{"compound": "In3Pt4La2", "space_group": "C2/m", "method": "r2SCAN, harmonic", "r2SCAN ratio of the top to the bottom of the first phonon gap (1 if gapless)": 1.3, "zero-point energy (r2SCAN) [meV atom⁻¹]": 17.5, "vibrational contribution to the entropy at 298 K using the r²SCAN functional [J/(mol K)]": 432.9}
{"compound": "Ti3ZrCa4Ge4O20", "space_group": "P-1", "method": "r2SCAN, harmonic", "r2SCAN ratio of the top to the bottom of the first phonon gap (1 if gapless)": 1.04, "zero-point energy (r2SCAN) [meV atom⁻¹]": 70.0, "vibrational contribution to the entropy at 298 K using the r²SCAN functional [J/(mol K)]": 598}
{"compound": "VAg3S4", "space_group": "I-42m", "method": "r2SCAN+rVV10, harmonic", "r2SCAN ratio of the top to the bottom of the first phonon gap (1 if gapless)": 1.36, "zero-point energy (r2SCAN) [meV atom⁻¹]": 34.2, "vibrational contribution to the entropy at 298 K using the r²SCAN functional [J/(mol K)]": 316.0}
{"compound": "GePH", "space_group": "R3m", "method": "r2SCAN+rVV10, harmonic", "remark": "relaxed again to a c axis 7% longer than its try's", "r2SCAN ratio of the top to the bottom of the first phonon gap (1 if gapless)": 1.88, "zero-point energy (r2SCAN) [meV atom⁻¹]": 95.5, "vibrational contribution to the entropy at 298 K using the r²SCAN functional [J/(mol K)]": 65.1}
{"compound": "perovskite potassium trifluorozincate (KZnF3)", "system": "element: F", "method": "r2SCAN, harmonic", "r2SCAN ratio of the top to the bottom of the first phonon gap (1 if gapless)": 1.06, "zero-point energy (r2SCAN) [meV atom⁻¹]": 39.9, "vibrational contribution to the entropy at 298 K using the r²SCAN functional [J/(mol K)]": 144.5, "fluorine phonon band centre ωav from r2SCAN [cm-1]": 248.3, "average force constant of the F atoms from the r2SCAN meta-GGA [N/m]": 88, "one-dimensional root-mean-square displacement of fluorine at 0 K from r2SCAN [Å]": 0.069}
{"compound": "BaNaBO3", "space_group": "C2/m", "method": "r2SCAN+rVV10, harmonic", "r2SCAN ratio of the top to the bottom of the first phonon gap (1 if gapless)": 1.64, "zero-point energy (r2SCAN) [meV atom⁻¹]": 78.0, "vibrational contribution to the entropy at 298 K using the r²SCAN functional [J/(mol K)]": 130.8}
{"compound": "Ti2Ir4BeZn", "space_group": "R-3m", "system": "element: Zn", "method": "r2SCAN, harmonic", "r2SCAN ratio of the top to the bottom of the first phonon gap (1 if gapless)": 1.12, "zero-point energy (r2SCAN) [meV atom⁻¹]": 38.5, "vibrational contribution to the entropy at 298 K using the r²SCAN functional [J/(mol K)]": 230.4, "Zn phonon band center from r2SCAN [cm-1]": 199, "average force constant of the Zn atoms from the r2SCAN meta-GGA [N/m]": 160, "one-dimensional root-mean-square displacement of zinc at 0 K from r2SCAN [Å]": 0.0376}
{"compound": "Sc7Au8MnS16", "space_group": "C2/m", "method": "r2SCAN, harmonic", "r2SCAN ratio of the top to the bottom of the first phonon gap (1 if gapless)": 1.13, "zero-point energy (r2SCAN) [meV atom⁻¹]": 37.1, "vibrational contribution to the entropy at 298 K using the r²SCAN functional [J/(mol K)]": 1091}
{"compound": "CdGa2SiP4", "space_group": "I-42m", "method": "r2SCAN, harmonic", "r2SCAN ratio of the top to the bottom of the first phonon gap (1 if gapless)": 1.11, "zero-point energy (r2SCAN) [meV atom⁻¹]": 47.9, "vibrational contribution to the entropy at 298 K using the r²SCAN functional [J/(mol K)]": 207.2}
{"compound": "B2 ScRu", "space_group": "Pm-3m", "method": "r2SCAN, harmonic", "r2SCAN ratio of the top to the bottom of the first phonon gap (1 if gapless)": 1, "zero-point energy (r2SCAN) [meV atom⁻¹]": 32.5, "vibrational contribution to the entropy at 298 K using the r²SCAN functional [J/(mol K)]": 63.0}
{"compound": "Ruddlesden–Popper Ti2Sr3O7", "space_group": "I4/mmm", "method": "r2SCAN, harmonic", "r2SCAN ratio of the top to the bottom of the first phonon gap (1 if gapless)": 1.05, "zero-point energy (r2SCAN) [meV atom⁻¹]": 57.1, "vibrational contribution to the entropy at 298 K using the r²SCAN functional [J/(mol K)]": 269}
{"compound": "CrLa2N3", "space_group": "Immm", "method": "r2SCAN+rVV10, harmonic", "r2SCAN ratio of the top to the bottom of the first phonon gap (1 if gapless)": 1, "zero-point energy (r2SCAN) [meV atom⁻¹]": 50.5, "vibrational contribution to the entropy at 298 K using the r²SCAN functional [J/(mol K)]": 144.6}
{"compound": "Ta3Ti5Ba3NaO21", "space_group": "Cmc21", "system": "element: Ti", "method": "r2SCAN, harmonic", "r2SCAN ratio of the top to the bottom of the first phonon gap (1 if gapless)": 1.14, "zero-point energy (r2SCAN) [meV atom⁻¹]": 64.1, "vibrational contribution to the entropy at 298 K using the r²SCAN functional [J/(mol K)]": 713, "Ti phonon band center from r2SCAN [cm-1]": 307, "average force constant of the Ti atoms from the r2SCAN meta-GGA [N/m]": 343, "one-dimensional root-mean-square displacement of titanium at 0 K from r2SCAN [Å]": 0.0413}
{"compound": "BaW2O6", "space_group": "C2/m", "system": "element: Ba", "method": "r2SCAN, harmonic", "r2SCAN ratio of the top to the bottom of the first phonon gap (1 if gapless)": 1.03, "zero-point energy (r2SCAN) [meV atom⁻¹]": 67.2, "vibrational contribution to the entropy at 298 K using the r²SCAN functional [J/(mol K)]": 196.2, "Ba phonon band center from r2SCAN [cm-1]": 93, "average force constant of the Ba atoms from the r2SCAN meta-GGA [N/m]": 85, "one-dimensional root-mean-square displacement of barium at 0 K from r2SCAN [Å]": 0.0393}
{"compound": "MgSc2Ge2", "space_group": "P4/mbm", "method": "r2SCAN, harmonic", "r2SCAN ratio of the top to the bottom of the first phonon gap (1 if gapless)": 1, "zero-point energy (r2SCAN) [meV atom⁻¹]": 35.4, "vibrational contribution to the entropy at 298 K using the r²SCAN functional [J/(mol K)]": 147.0}
{"compound": "AlLu3SrSiO9", "space_group": "P21/c", "method": "r2SCAN, harmonic", "r2SCAN ratio of the top to the bottom of the first phonon gap (1 if gapless)": 1.14, "zero-point energy (r2SCAN) [meV atom⁻¹]": 71.1, "vibrational contribution to the entropy at 298 K using the r²SCAN functional [J/(mol K)]": 300}